Calculated properties

NbMo3 [Immm] was studied in DFT-PBEsol, where its density of states within about 0.4 eV of the Fermi level equals 0.523 states/eV per atom, its shear modulus (Hill average) equals 111.8 GPa, its Young's modulus (Hill average) equals 292.9 GPa, its Poisson's ratio (Hill average) equals 0.310, its longitudinal speed of sound in a polycrystal equals 6.367 km/s and its transverse speed of sound in a polycrystal equals 3.341 km/s.
Within r²SCAN+rVV10 with HSE06 band edges, P42/mnm MgSb2O6(100) on P212121 KAs(001) is found to have a valence offset (film less substrate) of -3.07 eV and a conduction offset (film less substrate) of -1.14 eV.
Within DFT (LDA), TaVPd2 [P4mm] (remark: doubtful: it includes the strain energy of another functional's geometry) is found to have an energy of mixing from TaPd and VPd in the P4/nmm structure of 9.279 meV/atom.
Within DFT-HSE06, BaCuIn3 [Pm-3m] is found to have a lowest optical phonon at the zone centre (negative if imaginary) of -50.24 cm⁻¹.
Within DFT-r2SCAN, Hg3MnSe4 [P-43m] (spins alternating (111) planes) is found to have a volume of 28.5 Å³/atom.
AlLiSe4Sn [I-4] was studied in DFT-PBEsol, where its calculated band gap equals 1.42 eV.
Within WC, Cr2Hf2N6NbTi [C2] is found to have a net magnetic moment of 0.37 μB/atom.
SnMoO4 [I41md] was studied in DFT-r2SCAN (remark: not the ground state), where its lattice constant a equals 6.639 Å, its lattice constant c equals 6.411 Å, its density equals 6.550 g/cm³, its mean distance to the nearest neighbour equals 2.023 Å and its mean distance from Sn to its 6 nearest neighbours equals 2.063 Å.